First-principles data

We ran r2SCAN+D3(BJ)-ATM on Ag3AuS2 (space group #72) (remark: doubtful: it relaxed to a cell whose proportions differ from the given one's by over 8%) and found that its harmonic average of the effective mass of holes over crystal directions is 0.598 mₑ. We ran PBEsol on Na2Ba2UO2S4 (space group #2) (ε = +3.6% along [001], all other strain components zero) and found that its harmonic average of the effective mass of holes over crystal directions is 1.496 mₑ, its strain energy E_s is 5.837 meV atom⁻¹ and its longitudinal stress in uniaxial tension (+) or compression (−) is 2.211 GPa. We ran PBEsol+D3 on β-tridymite silica (shear strain of +1.5% between the [11-20] and [0001] directions) (remark: doubtful) and found that its harmonic average of the effective mass of holes over crystal directions is 1.423 mₑ. When Sc2Hf2O7 (space group #12) is calculated with r2SCAN, the harmonic average of the effective mass of holes over crystal directions is 1.974 mₑ. We ran r2SCAN on CaMg2Hg3O6 (space group #12) and found that its harmonic average of the effective mass of holes over crystal directions is 1.292 mₑ. We ran r2SCAN on Ga4PAs2Sb (space group #82) and found that its harmonic average of the effective mass of holes over crystal directions is 0.134 mₑ. When CsAs4N3O6 (space group #191) (shear strain of +3.6% between the [1-100] and [11-20] directions) is calculated with r2SCAN (remark: doubtful), the harmonic average of the effective mass of holes over crystal directions is 2.420 mₑ. When CsKNb2O6 (space group #160) is calculated with M11-L (remark: doubtful), the harmonic average of the effective mass of holes over crystal directions is 2.059 mₑ. We ran PBEsol on ZrGe2O6 (space group #162) (remark: doubtful) and found that its harmonic average of the effective mass of holes over crystal directions is 1.884 mₑ. We ran r2SCAN on MgZn5S4Se2 (space group P3m1) (at 2 GPa) and found that its harmonic average of the effective mass of holes over crystal directions is 0.457 mₑ. When Cu2InAlSeS3 (space group #1) is calculated with r2SCAN+rVV10+SOC, the harmonic average of the effective mass of holes over crystal directions is 0.541 mₑ. When Cd6S2SeTe3 (space group #8) (biaxial ε_∥ = -2%, (001) plane) is calculated with PBEsol (remark: doubtful: the gap is so narrow that the bands may be inverted), the harmonic average of the effective mass of holes over crystal directions is 0.109 mₑ.